Calculated properties

tetragonal NbZrN2 [P4/mmm, #123] / DFT (PBEsol) / volume of the conventional unit cell 44.47 Å³ / number of atoms in the cell 4
(ClO2)BF4 [Cc] / r²SCAN+rVV10 / unit-cell volume (Z = 4) 398.4 Å³
Hf2TaC3 [Pnma] / r2SCAN meta-GGA / conventional cell volume (24 atoms) 286.8 Å³
hexagonal InNb4C2P [P-6m2, #187] / TM / unit-cell volume (8 atoms) 116.4 Å³
rock-salt YN [Fm-3m] / DFT (PBE) / volume of the unit cell (Z = 4) 118.9 Å³
cubic InCo3C [Pm-3m, #221] / MACE-MPA-0 (machine-learned potential) / unit cell volume (5 atoms) 56.17 Å³
trigonal Mg2K2PSb [P3m1, #156] / DFT (PBE) / conventional cell volume 213.8 Å³ / number of atoms in the cell 6 / volume per atom 35.64 Å³
VAu [P4/mmm] / r²SCAN+SOC / unit-cell volume (2 atoms) 30.14 Å³ / volume per atom 15.07 Å³
Mg2VO4 [Imma] / r2SCAN meta-GGA / unit cell volume (Z = 4) 292.3 Å³
cubic SnAlNb6 [Pm-3, #200] / r2SCAN meta-GGA / volume of the conventional unit cell (Z = 1) 144.3 Å³ / volume per atom 18.04 Å³
orthorhombic Ni5Ba10O17 [Immm, #71] / r2SCAN meta-GGA / unit cell volume (Z = 2) 1022 Å³
hexagonal TlAs4O6I [P6/mmm, #191] / r²SCAN+rVV10 / volume of the conventional unit cell (12 atoms) 221.2 Å³
Y10NiAl3 [P63/mmc] / r2SCAN meta-GGA / unit-cell volume (28 atoms) 770.3 Å³
trigonal BiInRbH [P3m1, #156] / MACE-MPA-0 (machine-learned potential) / cell volume V (Z = 1) 128.3 Å³
tetragonal Al5IrSc [P4/mmm, #123] / r2SCAN meta-GGA / cell volume (Z = 1) 119.1 Å³ / volume per atom 17.01 Å³
Sc6CoZn5 [Cmmm] / r2SCAN meta-GGA / volume of the unit cell (24 atoms) 432.5 Å³